Calculated properties

RuSi (space group C2/m) was studied in r2SCAN, where its high-frequency edge of the phonon DOS equals 425 1/cm, its first moment of the normalized phonon density of states equals 245 1/cm, its θ_D (from mean phonon frequency) equals 469 K, its max. phononic bandgap width equals 0 1/cm, its zero-point vibrational energy equals 45.5 meV atom⁻¹ and its isochoric specific heat capacity (298 K) equals 0.341 J/g·K.

Within r2SCAN, InCuGeS4 (space group No. 82) is found to have a high-frequency edge of the phonon DOS of 397 1/cm, a zone-center wavenumber ν_LO of the highest longitudinal mode of 397 1/cm, a first moment of the normalized phonon density of states of 211 1/cm, a θ_D (from mean phonon frequency) of 404 K, a max. phononic bandgap width of 60 1/cm and a zero-point vibrational energy of 39.1 meV atom⁻¹.

PdSmKO3 (space group No. 12) was studied in r2SCAN, where its high-frequency edge of the phonon DOS equals 748 1/cm, its zone-center wavenumber ν_LO of the highest longitudinal mode equals 748 1/cm, its first moment of the normalized phonon density of states equals 271 1/cm, its θ_D (from mean phonon frequency) equals 520 K, its max. phononic bandgap width equals 58 1/cm and its zero-point vibrational energy equals 50.4 meV atom⁻¹.

In14Co7Zr9 (space group No. 225) was studied in r2SCAN, where its high-frequency edge of the phonon DOS equals 239 1/cm, its first moment of the normalized phonon density of states equals 141 1/cm, its θ_D (from mean phonon frequency) equals 270 K, its max. phononic bandgap width equals 0 1/cm, its zero-point vibrational energy equals 26.2 meV atom⁻¹ and its isochoric specific heat capacity (298 K) equals 0.252 J/g·K.

Within r2SCAN, Ru2MgO6 (space group No. 136) (remark: may be too low, without LO-TO splitting) is found to have a high-frequency edge of the phonon DOS of 768 1/cm.

Within r²SCAN+U, Fr2LiCeBr6 (space group Fm-3m) is found to have a high-frequency edge of the phonon DOS of 223 1/cm, a zone-center wavenumber ν_LO of the highest longitudinal mode of 216 1/cm, a first moment of the normalized phonon density of states of 84 1/cm, a θ_D (from mean phonon frequency) of 162 K, a max. phononic bandgap width of 40 1/cm and a zero-point vibrational energy of 15.7 meV atom⁻¹.

Within r²SCAN+rVV10, Pd3As2S8 (space group No. 164) is found to have a high-frequency edge of the phonon DOS of 536 1/cm, a zone-center wavenumber ν_LO of the highest longitudinal mode of 536 1/cm, a first moment of the normalized phonon density of states of 226 1/cm, a θ_D (from mean phonon frequency) of 433 K, a max. phononic bandgap width of 123 1/cm and a zero-point vibrational energy of 42.0 meV atom⁻¹.

Within r²SCAN+U+rVV10, TiCrIn2F8 (space group No. 2) is found to have a high-frequency edge of the phonon DOS of 629 1/cm, a zone-center wavenumber ν_LO of the highest longitudinal mode of 627 1/cm, a first moment of the normalized phonon density of states of 251 1/cm, a θ_D (from mean phonon frequency) of 482 K, a max. phononic bandgap width of 0 1/cm and a zero-point vibrational energy of 46.7 meV atom⁻¹.